Calculated properties

formula	space group	system	method	remark	result
GaIn4AsSb4	R3m, #160	at a pressure of 1.5 GPa	PET-OMat-S (machine-learned potential)	-	softest optical mode frequency at q = 0 (negative if unstable) 22.47 cm-1
interface of InAlP (In content 68.75%) with InAlAs (In content 56.25%), pseudomorphic on InP(001)	-	-	HSE06 + SOC	-	conduction band lineup (second layer measured from the first layer) -0.273 eV; valence band lineup (first layer measured from the second layer) -0.269 eV; computed band gap E_g of the first layer 1.835 eV; computed band gap E_g of the second layer 1.293 eV
Nb-Rh-Al compound NbRhAl	P63/mmc, #194	-	DFT (r2SCAN)	-	spectral width of the hyperbolic regime 0.00 eV; average interband contribution to Im(ε) in the 800–2500 nm range 42
chromium cobalt germanide (Cr2CoGe)	F-43m, #216	Al_Ge center, on 1 of 8 sublattice sites	DFT (r2SCAN)	doubtful	density of states N(E) averaged over approximately E_F ± 0.4 eV 0.516 states/eV per atom; spin polarisation near the Fermi level 84.63 %; total spin moment m_s of the cell 7.252 Bohr magnetons; largest single-site spin moment (m_max) 2.829 Bohr magnetons
yttrium bismuth oxide (YBiO3)	R3c, #161	-	DFT (r2SCAN)	-	average phonon frequency of the Y atoms 192 cm-1; average phonon frequency of the Bi atoms 101 cm-1; average phonon frequency of the O atoms 360 cm-1
Sc-Mg-Pd-Zn compound ScMg2Pd2Zn2	C2/m, #12	-	DFT (r2SCAN)	-	electric field gradient V_zz at Zn -1.76 ×10²¹ V/m²; asymmetry parameter η of the Zn EFG tensor 0.02; magnitude of C_Q(Zn) 5.19 MHz; highest ν_NQR(Zn) 1.56 MHz
SnIn2Pt2IrY3	Amm2, #38	-	DFT (r2SCAN)	-	R(450 nm) 50 %; R(550 nm) 47 %; R(633 nm) 45 %; R(650 nm) 43 %
Ca-Co-Ga compound CaCo2Ga5	Immm, #71	-	DFT (r2SCAN)	-	elastic constant C44 31.8 GPa; elastic constant C55 39.9 GPa; elastic constant C66 51.8 GPa
SrGa2GeN4	P3121	-	DFT (r2SCAN)	-	density 5.79 g/cm3; formation energy with respect to competing phases 79 meV/atom; cohesive energy 4.43 eV per atom
C8H12N2O5	P-1	-	r²SCAN+rVV10	-	2p orbital population per C atom (occupied states) 2.5; carbon 2p band centre (filled states only, valence band top at zero) -5.37 eV; 1s orbital population per H atom (occupied states) 0.7; hydrogen 1s band centre (filled states only, valence band top at zero) -5.42 eV; 2p orbital population per O atom (occupied states) 4.5; oxygen 2p band centre (filled states only, valence band top at zero) -3.51 eV
cesium tin fluoride (CsSnF3)	R3c, #161	-	DFT (r2SCAN)	without LO-TO splitting	highest phonon wavenumber at q = 0 (without LO–TO splitting) 479 cm-1
Ti2RuPdSb2	I-42d	-	r²SCAN shifted to the HSE06 gap	-	computed onset–gap separation (E_onset − E_gap) 0.38 eV; photon energy hν at the 10 per micron onset of direct absorption 1.81 eV; 589 nm absorption coefficient due to k-conserving transitions 47 per μm; ideal solar conversion efficiency of a 0.5 micron thick PV cell without phonon-assisted absorption 23.0 %
SnTeSe4	C2/m, #12	negative charge carriers (e⁻)	r²SCAN + SOC	The undoped crystal's own electrons and holes change the coefficient by 10 μV/K or more up to 10¹⁸ per cm³ at 300 K, up to 10¹⁹ at 600 K and up to 10²⁰ at 900 K, and the second set's often at heavier doping and lower temperature too. Those values hang on the gap, and on giving electrons and holes the same relaxation time. r2SCAN usually makes a gap too narrow. HSE06 gives these bands a gap of 0.47 eV	maximum PF/τ at 300 K 7.3 ×10¹⁰ W/(m K² s); maximum PF/τ at 600 K 24 ×10¹⁰ W/(m K² s); maximum PF/τ at 900 K 42 ×10¹⁰ W/(m K² s)
calcium zinc manganese nitride (CaZnMnN2)	P3m1, #156	-	DFT (r2SCAN)	-	density 5.01 g/cm3; formation energy with respect to competing phases 99 meV/atom; cohesive energy 3.89 eV per atom
manganese indium titanium sulfide (MnIn2Ti2S6)	C2/m, #12	-	DFT (r2SCAN)	-	plasma frequency ω_p 0.66 eV; root-mean-square Fermi velocity 2.23 ×10⁵ m/s; bulk resistivity × electron mean free path 320 ×10⁻¹⁶ Ω m²; plasma frequency along the direction where it is lowest 0.36 eV; highest plasma frequency ω_p in any direction 0.90 eV; ρ × λ (best axis) 228 ×10⁻¹⁶ Ω m²
barium gold arsenide (Ba13Au14As14)	P-3, #147	neutral V_Ba center	DFT (r2SCAN)	-	net moment change per monovacancy (ΔM_vac) 0.00 Bohr magnetons